Co$_{2}$YZn$_{10}$ in Fmmm, No. 69 was studied in r²SCAN, where its worst-axis ρ$_{0λ}$ equals 18.3 ×10⁻¹⁶ Ω m² and its current spin polarization equals 41 %.
Mn2Fe5Al in I4/mmm was studied in r²SCAN, where its worst-axis ρ$_{0λ}$ equals 37.9 ×10⁻¹⁶ Ω m² and its current spin polarization equals 29 %.
Within r²SCAN, Al$_{5}$PtZr in P4/mmm, No. 123 is found to have a worst-axis ρ$_{0λ}$ of 31.3 ×10⁻¹⁶ Ω m².
HfMo2 in I4/mmm was studied in r²SCAN, where its worst-axis ρ$_{0λ}$ equals 19.1 ×10⁻¹⁶ Ω m².